Simulation summary

Li8Ce7Ge10 (Cmmm)
functional: r2SCAN meta-GGA
unit cell volume: 1036 Å³
number of atoms in the cell: 50

Cr3V2 (#139)
functional: MACE-MPA-0 (machine-learned potential)
conventional cell volume: 123.7 Å³
number of formula units Z: 2

TiTaCoAl3 (Amm2)
functional: r2SCAN meta-GGA
volume of the conventional unit cell: 176.5 Å³
number of formula units Z: 2
volume per atom: 14.71 Å³

sulvanite-type VCu3Te4
functional: PET-OMAD-S (machine-learned potential)
cell volume V: 197.2 Å³
number of formula units Z: 1

SnHfO4 (#113)
functional: DFT (PBE)
cell volume (Z = 2): 152.2 Å³
volume per atom: 12.69 Å³

MnS (#194)
functional: r2SCAN meta-GGA
remark: not the ground state; doubtful
unit cell volume: 72.06 Å³
number of formula units Z: 2
volume per atom: 18.01 Å³

SnSi3Ge4 (#8)
functional: DFT (PBE)
cell volume: 757.3 Å³
number of formula units Z: 4

Sr4Se3 (#166)
functional: r2SCAN+rVV10
cell volume (hexagonal axes, 21 atoms): 722.0 Å³

MoTe3O9 (#4)
functional: r2SCAN+rVV10
cell volume: 374.9 Å³
number of formula units Z: 2
volume per atom: 14.42 Å³

AlCoGe (#129)
functional: HSE06 hybrid DFT
unit cell volume: 84.77 Å³
number of atoms in the cell: 6

AlBP2 (P-4m2)
functional: DFT (PBEsol)
unit cell volume: 62.81 Å³
number of formula units Z: 1

Ga6Zr10N (#162)
functional: r2SCAN meta-GGA
cell volume: 323.0 Å³
number of atoms in the cell: 17

Na4In4As3P (P1)
functional: DFT (PBEsol)
volume of the conventional unit cell: 313.3 Å³
number of formula units Z: 1
volume per atom: 26.11 Å³

Hf5Y3Si5 (#127)
functional: r2SCAN meta-GGA
conventional cell volume (Z = 4): 1065 Å³
volume per atom: 20.49 Å³

rock-salt ErSb (#225)
functional: r2SCAN+rVV10
cell volume: 227.8 Å³
number of atoms in the cell: 8
volume per atom: 28.47 Å³

cubic BP
functional: r2SCAN meta-GGA
unit-cell volume (8 atoms): 93.28 Å³

CuAu-ordered AlGaN2 (#115)
functional: PET-MAD-S 1.6 (machine-learned potential)
unit cell volume: 43.62 Å³
number of formula units Z: 1

Pt5Mg (#65)
functional: HISS
conventional cell volume: 179.2 Å³
number of atoms in the cell: 12

Sc6Ir7Al16 (Fm-3m)
functional: r2SCAN meta-GGA
volume of the conventional unit cell (116 atoms): 1864 Å³

ZnLiAgS2 (#119)
functional: DFT-LDA
cell volume (Z = 2): 162.3 Å³
volume per atom: 16.23 Å³

Hf3Zr3CoSb2 (P-62m)
functional: DFT (PBEsol)
cell volume: 182.3 Å³
number of formula units Z: 1

InSn2N (#160)
functional: r2SCAN meta-GGA
unit cell volume (hexagonal axes): 254.0 Å³
number of formula units Z: 3

ScAl2N3 (Imm2)
functional: DFT (PBEsol)
unit-cell volume (12 atoms): 139.8 Å³

CuPbOSe (#129)
functional: r2SCAN meta-GGA
volume of the unit cell: 322.6 Å³
number of formula units Z: 4
volume per atom: 20.16 Å³